At the DFT-r2SCAN level, the (31-2) Fe2Pd5 surface in C2/c shows a WF of 4.69 eV.

At the DFT-HSE06 level, a (100) film of Y2HfGa2 (about 14 Å thick (on the ordered crystal's own axes), with In for the outermost Ga) shows a WF of 3.55 eV.

At the DFT-PBEsol level, the (001) TaPt8 surface in I4/mmm (7.8 Å film) shows a WF of 5.39 eV.

At the DFT-r2SCAN level, the (001) surface of Sr2Pd2Pt in Immm shows a WF of 1.99 eV.

According to DFT-r2SCAN, the (001) surface of YAg2CuF8 in P-1 (ending in half a plane of Cu over F) has a WF of 7.17 eV.

According to DFT-r2SCAN, the (10-10) Ba3Au2 surface in R-3 (top layer Ba2Au, then Au) has a WF of 2.46 eV.

At the DFT-r2SCAN level, the (100) surface of Mg2Rh3Sn in Cmmm shows a WF of 4.38 eV.

According to DFT-r2SCAN, the (110) YPt3Si surface in P4mm has a WF of 4.29 eV.

According to MS-B86bl, the (11-20) TiAuAl surface in P-6m2 (6.5 Å film) has a WF of 4.38 eV.

At the DFT-r2SCAN level, the (111) SmPt4In surface in F-43m (top layer In, then Pt) shows a WF of 4.45 eV.

At the DFT-HSE06 level, the (11-20) BaRh2Zn surface in R-3m (8.8 Å film) shows a WF of 3.19 eV.

At the DFT-r2SCAN level, the (10-12) TiBeSi surface in P63/mmc shows a WF of 4.61 eV.